Calculations on tetragonal RhAu (I4_1/amd) with PBEsol yield a unit cell volume (Z = 4) of 122.2 Å³. With r2SCAN, we obtain for orthorhombic PbCu4Au3O12 (Cmmm) a unit cell volume of 456.4 Å³ and a number of atoms in the cell of 40. With r2SCAN, we obtain for tetragonal NpRh2Al (I4/mmm) a unit cell volume (8 atoms) of 137.2 Å³. With PBEsol, we obtain for orthorhombic NiAsS (Immm) a unit cell volume (Z = 4) of 198.3 Å³. Calculations on Sr2RuNbO6 (I4122) with r2SCAN yield a unit cell volume of 1010 Å³ and a number of atoms in the cell of 80. Calculations on trigonal TaSn2S3Se3 (P3m1) with PBE+D3(BJ) yield a unit cell volume of 202.7 Å³, a number of formula units Z of 1 and a volume per atom of 22.52 Å³. Calculations on Ni2Pd3 (P-3m1) with r2SCAN yield a unit cell volume (Z = 1) of 67.85 Å³. Calculations on cubic Ti3Sn (Pm-3m) with r2SCAN yield a unit cell volume (4 atoms) of 71.72 Å³ and a volume per atom of 17.93 Å³. With r2SCAN, we obtain for LiThH4 (P4/mmm) a unit cell volume of 70.92 Å³, a number of atoms in the cell of 6 and a volume per atom of 11.82 Å³. With r2SCAN, we obtain for trigonal TiNi3Ga2 (P-3m1) a unit cell volume (12 atoms) of 147.2 Å³. With HSE06, we obtain for orthorhombic CaHN (Ama2) a unit cell volume of 132.2 Å³ and a number of formula units Z of 4. Calculations on tetragonal Ga4P2AsSb (P-42m) with PBE+D3(BJ) yield a unit cell volume of 186.9 Å³ and a number of formula units Z of 1.